Simulation summary

r2SCAN with spin–orbit coupling run on BBaF5 in Pmn21, hole transport (remark: The holes are so heavy that they may hop rather than move in bands, which the calculation assumes) finished: S at carrier concentration 1e+18 cm⁻³ and T = 300 K = 844 μV/K, S at carrier concentration 1e+19 cm⁻³ and T = 300 K = 646 μV/K, S at carrier concentration 1e+20 cm⁻³ and T = 300 K = 447 μV/K, S at carrier concentration 1e+21 cm⁻³ and T = 300 K = 246 μV/K
r2SCAN meta-GGA run on SrAu6Ge in R-3m finished: elastic tensor component C11 = 145 GPa, elastic tensor component C12 = 85.5 GPa, elastic tensor component C13 = 67.6 GPa, elastic tensor component C33 = 112 GPa, elastic tensor component C44 = 1.2 GPa, elastic tensor component C14 = -2.9 GPa
r2SCAN meta-GGA run on CaIr8La3 in R3m finished: Fermi-level DOS projected onto Ca 3d orbitals (per eV per Ca atom) = 0.16, Fermi-level DOS projected onto La 5d orbitals (per eV per La atom) = 0.32, Fermi-level DOS projected onto La 4f orbitals (per eV per La atom) = 0.050, Fermi-level DOS projected onto Ir 5d orbitals (per eV per Ir atom) = 1.01
r2SCAN+rVV10 run on Pmn21 TaIrTe4(001) on P-4m2 AlGaAs2(100) [zincblende (110)] (remark: this method failed a lab check: work of separation) finished: work of interfacial separation = 0.28 J m-2
r2SCAN meta-GGA run on Cu4La3Mg2 in C2/m finished: elastic tensor component C44 = 23.4 GPa, elastic tensor component C55 = 17.5 GPa, elastic tensor component C66 = 24.3 GPa, elastic tensor component C15 = -5.7 GPa, elastic tensor component C25 = -2.7 GPa, elastic tensor component C35 = -1.1 GPa
r2SCAN meta-GGA run on Cr4Gd3LaO12 in Pm finished: θCW = -79 K
r2SCAN+rVV10 run on amorphous Ge27Si20Te53 (remark: a learned potential made the glass; this method failed its lab check; its conductivities tend to be low) finished: vibrational thermal conductivity at 100 K in the Allen–Feldman model = 0.128 W m⁻¹ K⁻¹, vibrational thermal conductivity at 150 K in the Allen–Feldman model = 0.134 W m⁻¹ K⁻¹, vibrational thermal conductivity at 200 K in the Allen–Feldman model = 0.136 W m⁻¹ K⁻¹, vibrational thermal conductivity at 250 K in the Allen–Feldman model = 0.137 W m⁻¹ K⁻¹, vibrational thermal conductivity at 400 K in the Allen–Feldman model = 0.139 W m⁻¹ K⁻¹, vibrational thermal conductivity at 500 K in the Allen–Feldman model = 0.139 W m⁻¹ K⁻¹
PBEsol+DMFT at 600 K with a fixed double counting run on Cr3GaGe2Ti3 in Pnma finished: magnetic-ion contribution to the states at the poorer edge of the DMFT gap (0 if there is no gap or a wide band sets it) = 0.00 %
r2SCAN+U, with HSE06's ε∞ run on perovskite F3MnNa finished: wavenumber of the highest vibrational mode at the Brillouin zone center with TO–LO splitting = 502 cm^-1
r2SCAN meta-GGA run on Bi2O2S in I4/mmm finished: energy separation ΔE to the next valence band = 0.04 eV
HSE06 hybrid DFT run on A15 AuV3 in Pm-3n, ε_biax = -1.2% in the (001) plane finished: strain-induced change in total energy = 6.628 meV/atom, avg. in-plane stress (+ = tension) = -6.501 GPa
r2SCAN meta-GGA run on CaMg2MnS4 in I4/mmm finished: E_hull = 61 meV/atom, atomization energy per atom = 4.24 eV per atom, density ρ = 2.97 g/cc
r2SCAN with HSE06 band edges run on crystalline Cr3Pt on amorphous HfO2 (remark: a learned potential made the glass; doubtful) finished: hole injection barrier = 3.709 eV
r2SCAN meta-GGA run on C3NS3Sc8 in R-3m finished: ε2^inter(3 eV) = 6.7, ε2^inter(5 eV) = 7.5
r2SCAN+U run on MgO8Ti3Zn2 in C2/m finished: bulk modulus K = 172 GPa
r2SCAN meta-GGA run on δ-O3U finished: energy separation ΔE to the next valence band = 0.00 eV